GaAsO4 in I41md
functional: r2SCAN + spin-orbit coupling
spin-splitting energy ΔE (VB): 0.00 meV
energy separation of the spin-split conduction bands: 0.00 meV

Cu3TeS3Cl in R3m
functional: r2SCAN + spin-orbit coupling
spin-splitting energy ΔE (VB): 6 meV
linear-in-k valence-band spin-splitting parameter: 0.12 eV Å
energy separation of the spin-split conduction bands: 0.00 meV

LiTaO2F2 in P21/c
functional: r2SCAN + spin-orbit coupling
spin-splitting energy ΔE (VB): 0.00 meV
linear-in-k valence-band spin-splitting parameter: 0.00 eV Å
energy separation of the spin-split conduction bands: 0.00 meV
k-linear conduction-band spin-splitting coefficient: 0.00 eV Å

Ra(OH)Cl in Pnma
functional: r2SCAN + spin-orbit coupling
spin-splitting energy ΔE (VB): 0.00 meV
linear-in-k valence-band spin-splitting parameter: 0.00 eV Å
energy separation of the spin-split conduction bands: 0.00 meV
k-linear conduction-band spin-splitting coefficient: 0.00 eV Å